Computed values

Sr2BrClF2 (space group P4mm, #99) by HSE -> calculated bandgap 6.88 eV
KSnSb (space group P63mc, #186), temperature: 600, bands: hse06, carriers: electrons, doping: 19 by AMSET without the carriers' screening of phonons (r2SCAN's bands fitted to HSE06's, with spin-orbit coupling) -> n-type Seebeck coefficient S (10¹⁹ cm⁻³, 600 K, AMSET) -365 uV/K
Mg2TeS (space group R3m), at 600 K by r2SCAN+rVV10 -> phononic part of the thermal conductivity 4.9 W/m·K, lattice thermal conductivity without isotope scattering 5.0 W/m·K, lattice thermal conductivity at a grain size of 100 nm 3.6 W/m·K, lattice thermal diffusivity α_L 3.4 mm²/s, volumetric heat capacity at constant volume 1.47 MJ/(m³ K), heat-capacity-weighted anharmonic linewidth-to-frequency ratio in percent 2.6
Ba2ScIrO6 (space group Fm-3m, #225) by r²SCAN -> ratio of bulk to shear moduli (K/G) 1.77, P-wave velocity V_P 6.21 km s⁻¹, shear sound velocity 3.52 km s⁻¹, Debye-averaged speed of sound 3.92 km s⁻¹, Debye temperature T_D 489 K, minimum lattice contribution to the thermal conductivity 1.3 W/m·K
Ti6FeCo (space group I4/mmm, #139) by r²SCAN -> wavelength of the reflectance dip 430 nm, dip reflectance 51 %
iodosodalite (Na4Al3Si3O12I) by r²SCAN -> Al 3p orbital occupancy per atom 0.7, occupied Al 3p band center relative to the valence band maximum -3.73 eV, Si 3p orbital occupancy per atom 0.9, occupied Si 3p band center relative to the valence band maximum -4.25 eV, O 2p orbital occupancy per atom 5.2, occupied O 2p band center relative to the valence band maximum -2.67 eV
Cu3MgCr4O12 (space group Im-3, #204) by r2SCAN+U -> Cu 3d projected DOS at the Fermi level (states/eV per Cu atom) 0.088, Cr 3d projected DOS at the Fermi level (states/eV per Cr atom) 1.25, O 2p projected DOS at the Fermi level (states/eV per O atom) 0.38
Sr2Pt3InGe4 (space group P-4m2, #115) by r²SCAN -> ρλ along the worst axis 24.4 ×10⁻¹⁶ Ω m²